DFT results

Task: estimate the HSE result for Mo on Zr's site in amorphous ZrO2 (remark: this method missed its lab check; a learned potential made the glass).
Answer: standard deviation of the vertical +2 → +1 trap level above the valence band edge, taken over sites 0.20 eV, standard deviation of the vertical +1 → +2 trap level above the valence band edge, taken over sites 0.13 eV, standard deviation of the vertical +1 → 0 trap level above the valence band edge, taken over sites 0.21 eV, standard deviation of the vertical 0 → +1 trap level above the valence band edge, taken over sites 0.21 eV, standard deviation of the vertical 0 → -1 trap level above the valence band edge, taken over sites 0.28 eV and standard deviation of the vertical -1 → 0 trap level above the valence band edge, taken over sites 0.25 eV

Task: estimate the HSE result for interstitial C in amorphous SrTiO3 (remark: this method missed its lab check; a learned potential made the glass; often inside a band).
Answer: standard deviation of the vertical +3 → +4 trap level above the valence band edge, taken over sites 1.39 eV and standard deviation of the vertical +2 → +3 trap level above the valence band edge, taken over sites 0.40 eV

Q: What does HSE give for Ti_{Al} in glassy Al0.5N0.5 (remark: this method missed its lab check in oxides; a learned potential made the glass; only 2 of 6 sites gave a value)?
A: The standard deviation of the vertical -1 → 0 trap level above the valence band edge, taken over sites is 0.37 eV.

Q: What does HSE give for H_{i} in glassy O0.7143Ta0.2857 (remark: this method missed its lab check; a learned potential made the glass; only 6 of 12 sites gave a value)?
A: The standard deviation of the vertical 0 → +1 trap level above the valence band edge, taken over sites is 0.25 eV.

Q: What does HSE give for Ni on Si's site in amorphous La2Si2O7 (remark: this method missed its lab check; a learned potential made the glass)?
A: The standard deviation of the vertical -1 → 0 trap level above the valence band edge, taken over sites is 0.23 eV, the standard deviation of the vertical -1 → -2 trap level above the valence band edge, taken over sites is 0.36 eV, the standard deviation of the vertical -2 → -1 trap level above the valence band edge, taken over sites is 0.41 eV and the standard deviation of the vertical -3 → -2 trap level above the valence band edge, taken over sites is 0.24 eV.

Q: What does HSE give for N_{O} in glassy O0.6La0.2Al0.2 (remark: this method missed its lab check; a learned potential made the glass; only 3 of 6 sites gave a value)?
A: The standard deviation of the vertical 0 → +1 trap level above the valence band edge, taken over sites is 0.18 eV.

Task: estimate the HSE result for Pt_{i} in glassy O0.6667Si0.3333 (remark: this method missed its lab check; a learned potential made the glass; HSE06 spreads holes too much in silica).
Answer: standard deviation of the vertical +2 → +1 trap level above the valence band edge, taken over sites 0.33 eV, standard deviation of the vertical +1 → 0 trap level above the valence band edge, taken over sites 0.15 eV, standard deviation of the vertical 0 → +1 trap level above the valence band edge, taken over sites 0.13 eV and standard deviation of the vertical -1 → 0 trap level above the valence band edge, taken over sites 0.20 eV

Task: estimate the HSE result for O_{i} in glassy O0.6667Sn0.3333 (remark: this method missed its lab check; a learned potential made the glass; only 3 of 6 sites gave a value; often inside a band).
Answer: standard deviation of the vertical +1 → 0 trap level above the valence band edge, taken over sites 0.36 eV